## KNaPb2Br6 [R3], +2.4% uniaxial strain along [1-100]
PBEsol results
strain energy per atom: 0.767 meV per atom
tension-positive uniaxial stress: 0.296 GPa